Calculated properties

Li2BaTe2 (space group I4/mmm, tetragonal) by r2SCAN -> unit cell volume (Z = 2) 287.3 Å³
VWPt2 (space group Cmmm, orthorhombic) by SevenNet-0 (machine-learned potential) -> volume of the unit cell 120.3 Å³, number of formula units Z 2
diindium trioxide (space group C2/m, monoclinic) by PBEsol -> cell volume (20 atoms) 264.5 Å³
Rb2LiInBr6 (space group Fm-3m, cubic) by r2SCAN+rVV10 -> volume of the unit cell 1224 Å³, number of formula units Z 4, volume per atom 30.60 Å³